compound	space group	method	remark	result
Ti3O5(OH)2	C2/m	PBE	-	cell volume (Z = 4) 577.4 Å³
GaIn$_{2}$PAs$_{2}$	No. 119	PBE	-	cell volume 318.8 Å³; number of formula units Z 2
Ta	No. 225	r2SCAN	-	unit cell volume (4 atoms) 74.92 Å³; volume per atom 18.73 Å³
Y3Cu3AlIn2	Amm2	r2SCAN	-	unit cell volume 365.5 Å³; number of formula units Z 2
Cs$_{2}$Na$_{2}$SnSi$_{11}$As$_{10}$P$_{2}$	No. 6	r2SCAN	-	unit-cell volume (28 atoms) 782.3 Å³
epsilon-ZrH$_{2}$	-	r2SCAN	-	volume of the unit cell (Z = 2) 54.81 Å³
CO$_{2}$	No. 152	PBEsol	-	volume of the conventional unit cell 64.24 Å³; number of atoms in the cell 9; volume per atom 7.138 Å³
Ag$_{4}$Li$_{2}$InGa	No. 123	PBEsol	-	unit cell volume 129.8 Å³; number of formula units Z 1
Nb4Au	Fmmm	PET-OMat-S (machine-learned potential)	-	cell volume (20 atoms) 362.8 Å³; volume per atom 18.14 Å³
Ta$_{4}$NbRu	No. 65	r2SCAN	-	unit cell volume 204.7 Å³; number of atoms in the cell 12
PtPd$_{2}$Ga	No. 123	LAK	-	cell volume 62.75 Å³; number of formula units Z 1
Mo8FeW	P-1	HSE06	not the ground state	cell volume V 152.4 Å³; number of formula units Z 1
W$_{2}$MoReC$_{4}$	No. 38	r2SCAN	-	unit cell volume (Z = 2) 164.2 Å³; volume per atom 10.26 Å³
LiMg6	P63/m	r2SCAN	-	unit cell volume 309.0 Å³; number of atoms in the cell 14; volume per atom 22.07 Å³
Mn$_{2}$CrSnS$_{6}$	No. 146	PBEsol	-	volume of the unit cell (hexagonal axes, 30 atoms) 531.3 Å³
ScInN$_{2}$	No. 115	PBE	-	unit-cell volume 61.37 Å³; number of formula units Z 1; volume per atom 15.34 Å³
TaRh6Pt2	C2/m	r2SCAN	-	unit-cell volume 259.6 Å³; number of atoms in the cell 18
Sc$_{2}$SiTe	No. 160	r2SCAN	-	volume of the unit cell (hexagonal axes) 280.4 Å³; number of formula units Z 3
Li(H$_{2}$SeO$_{3}$)(HSeO$_{3}$)	No. 7	vdW-DF2	-	unit cell volume (Z = 2) 282.2 Å³
cubic AlP	-	PBE	-	cell volume V 166.7 Å³; number of formula units Z 4; volume per atom 20.84 Å³
rocksalt SnS	No. 225	SevenNet-l3i5 (machine-learned potential)	-	unit-cell volume 199.7 Å³; number of formula units Z 4
Y$_{2}$GeSiO$_{7}$	No. 8	WC	-	unit cell volume (22 atoms) 296.9 Å³
MgCo$_{5}$Zn$_{7}$	No. 44	r2SCAN	-	unit cell volume 348.4 Å³; number of formula units Z 2; volume per atom 13.40 Å³
YLuSc$_{2}$O$_{6}$	No. 164	r2SCAN	-	unit cell volume 133.9 Å³; number of atoms in the cell 10; volume per atom 13.39 Å³